Simulation summary

We ran r2SCAN+rVV10 on Sb2 Y1 [Cmce] and found that its E_above_hull is 46 meV atom⁻¹, its cohesive energy of the solid is 4.20 eV atom⁻¹, its density of states at the Fermi level is 0.24 per eV per atom, its γ_band is 1.74 mJ/(mol K²), its mass per unit volume is 6.67 g cm⁻³ and its formation enthalpy with spin-orbit coupling is -0.894 eV atom⁻¹.
We ran PBEsol+DMFT on AuNiO2 [P63/mmc] (on the lattice of AuRhO2) and found that its coefficient of the T-linear term in the electronic heat capacity is 25.912 mJ/(mol K²).
We ran r2SCAN+U on LaW9O28 [P6mm] and found that its E_above_hull is 62 meV atom⁻¹, its density of states at the Fermi level is 0.13 per eV per atom, its γ_band is 11.8 mJ/(mol K²), its mass per unit volume is 6.60 g cm⁻³ and its total DOS at the Fermi energy calculated with SOC is 0.15 per eV per atom.
When In1 S2 Sc4 [Cmcm] is calculated with r²SCAN, the E_above_hull is 6 meV atom⁻¹, the cohesive energy of the solid is 4.91 eV atom⁻¹, the density of states at the Fermi level is 0.65 per eV per atom, the γ_band is 10.78 mJ/(mol K²) and the mass per unit volume is 4.13 g cm⁻³.
We ran GGA-PBEsol on Lu1 N4 Sc3 [P4/mmm] and found that its lowest q = 0 optical phonon frequency ν_opt (minus sign if imaginary) is 135.4 cm⁻¹, its average linear thermal expansion coefficient at 300 K is 8.158 10⁻⁶/K, its α⊥c(300 K) is 8.098 10⁻⁶/K, its c-axis coefficient of thermal expansion (CTE) at 300 K is 8.279 10⁻⁶/K, its heat-capacity-weighted average of the mode Grüneisen parameters at 300 K is 1.803 and its constant-pressure heat capacity at 300 K is 157.44 J/(mol K).
We ran PBEsol+DMFT on BaPb3Ti2Nb2O12 [I4mm] and found that its coefficient of the T-linear term in the electronic heat capacity is 17.66 mJ/(mol K²).
We ran r2SCAN+rVV10 on amorphous Al2O3-B2O3 (40 mol% B2O3, balance Al2O3) (remark: a learned potential made the glass) and found that its vibrational entropy S_vib at 300 K is 1.52 k_B per atom and its zero point energy EZP is 107 meV atom⁻¹.
We ran r²SCAN on Bi2MgO4 [C2/m] and found that its vibrational entropy at 50 K is 21.0 J/(mol K), its vibrational entropy at 100 K is 55.3 J/(mol K), its vibrational entropy at 200 K is 119.7 J/(mol K), its vibrational entropy at 298 K is 172.9 J/(mol K), its vibrational entropy at 600 K is 282.8 J/(mol K) and its vibrational entropy at 1000 K is 368.9 J/(mol K).
We ran r2SCAN+rVV10 on Ba1 Ga1 [R-3m] and found that its E_above_hull is 18 meV atom⁻¹, its cohesive energy of the solid is 3.11 eV atom⁻¹, its density of states at the Fermi level is 0.31 per eV per atom, its γ_band is 1.44 mJ/(mol K²) and its mass per unit volume is 4.46 g cm⁻³.
When Ir5 Mg2 Si2 Sn1 [P4/mbm] is calculated with r²SCAN, the E_above_hull is 37 meV atom⁻¹, the cohesive energy of the solid is 5.71 eV atom⁻¹, the density of states at the Fermi level is 0.24 per eV per atom, the γ_band is 5.7 mJ/(mol K²), the mass per unit volume is 12.73 g cm⁻³ and the formation enthalpy with spin-orbit coupling is -0.520 eV atom⁻¹.
When Sc2 Se3 [Immm] is calculated with r²SCAN, the molar heat capacity at constant volume at 50 K is 37.0 J/(mol K), the molar heat capacity at constant volume at 100 K is 81.0 J/(mol K), the molar heat capacity at constant volume at 200 K is 110.0 J/(mol K), the molar heat capacity at constant volume at 298 K is 118.0 J/(mol K), the molar heat capacity at constant volume at 600 K is 123.0 J/(mol K) and the molar heat capacity at constant volume at 1000 K is 124.0 J/(mol K).
When In3BP4 [P-4m2] is calculated with GGA-PBEsol, the lowest q = 0 optical phonon frequency ν_opt (minus sign if imaginary) is 49.63 cm⁻¹, the average linear thermal expansion coefficient at 300 K is 5.419 10⁻⁶/K, the heat-capacity-weighted average of the mode Grüneisen parameters at 300 K is 0.754, the constant-pressure heat capacity at 300 K is 175.44 J/(mol K) and the 298.15 K entropy is 226.88 J/(mol K).
We ran r²SCAN on amorphous Ni64Si36 (remark: a learned potential made the glass; some cells are partly ordered) and found that its density of states at the Fermi level is 0.39 per eV per atom and its γ_bare is 1.11 ×10⁻⁴ k_B/K per atom.
We ran r²SCAN on Fe2 Pd8 Pt1 [Immm] and found that its E_above_hull is 84 meV atom⁻¹, its cohesive energy of the solid is 4.42 eV atom⁻¹, its density of states at the Fermi level is 0.53 per eV per atom, its γ_band is 13.9 mJ/(mol K²), its mass per unit volume is 11.62 g cm⁻³ and its formation enthalpy with spin-orbit coupling is -0.071 eV atom⁻¹.
We ran r²SCAN on Ge6 Mn6 Zr1 [P6/mmm] and found that its molar heat capacity at constant volume at 50 K is 57 J/(mol K), its molar heat capacity at constant volume at 100 K is 174 J/(mol K), its molar heat capacity at constant volume at 200 K is 270 J/(mol K), its molar heat capacity at constant volume at 298 K is 298 J/(mol K), its molar heat capacity at constant volume at 600 K is 317 J/(mol K) and its molar heat capacity at constant volume at 1000 K is 322 J/(mol K).
We ran r²SCAN on EuZnGe [P63/mmc] and found that its E_above_hull is 0.0 meV atom⁻¹, its cohesive energy of the solid is 3.18 eV atom⁻¹, its density of states at the Fermi level is 0.52 per eV per atom, its γ_band is 3.69 mJ/(mol K²) and its mass per unit volume is 7.06 g cm⁻³.